Calculated properties

MACE-MPA-0 (machine-learned potential) run on O6Sc2SrTi (space group P4/mmm) finished: unit cell volume = 129.2 Å³, number of formula units Z = 1, volume per atom = 12.92 Å³